DFT results

Task: estimate the r²SCAN+rVV10 result for PtCOI₂ (C2/c).
Answer: cell volume (40 atoms) 1126 Å³ and volume per atom 28.16 Å³

Task: estimate the r2SCAN result for InAl₅N₅As (Cm).
Answer: cell volume 305.7 Å³, number of atoms in the cell 24 and volume per atom 12.74 Å³

Q: What does PBE give for Sc₂InAlO₆ (R3)?
A: The cell volume (hexagonal axes, 30 atoms) is 338.7 Å³ and the volume per atom is 11.29 Å³.

Task: estimate the SevenNet-l3i5 (machine-learned potential) result for Pt₅Ag₄ (I4/m).
Answer: cell volume (Z = 2) 297.8 Å³

Q: What does r2SCAN give for Y₃SbO₇ (Cmcm)?
A: The cell volume (44 atoms) is 581.2 Å³.

Task: estimate the Stillinger-Weber (force field) result for Cd2Zn4S3Se3 (P3m1).
Answer: cell volume (12 atoms) 274.3 Å³

Task: estimate the PET-MAD-S 1.6 (machine-learned potential) result for Hg₄SSeTe₂ (Cm).
Answer: cell volume 506.3 Å³ and number of formula units Z 2

Task: estimate the PBEsol result for ScAl2N3 (I-4m2).
Answer: cell volume 140.0 Å³, number of formula units Z 2 and volume per atom 11.66 Å³

Task: estimate the AM05 result for Ru₂Si₃ (P3̄m1).
Answer: cell volume 69.16 Å³ and number of atoms in the cell 5

Task: estimate the SevenNet-l3i5 (machine-learned potential) result for Ir₂InO₆ (P3̄1m).
Answer: cell volume (Z = 1) 108.9 Å³ and volume per atom 12.10 Å³

Task: estimate the EAM (force field) result for Co2PdNi3 (C2/m).
Answer: cell volume (Z = 2) 141.1 Å³

Task: estimate the vdW-DF2 result for HfIrSn (F-43m).
Answer: cell volume 276.8 Å³, number of atoms in the cell 12 and volume per atom 23.07 Å³

Task: estimate the BLYP result for IrAl3 (Pmm2).
Answer: cell volume 61.26 Å³ and number of atoms in the cell 4

Task: estimate the r²SCAN+rVV10 result for PbInBSe₄ (I4̄).
Answer: cell volume 340.9 Å³ and number of formula units Z 2

Task: estimate the PBEsol result for NbNiAs (P6̄2m).
Answer: cell volume (9 atoms) 125.5 Å³

Q: What does r2SCAN give for CaCoC₂ (Cmcm)?
A: The cell volume is 200.3 Å³, the number of atoms in the cell is 16 and the volume per atom is 12.52 Å³.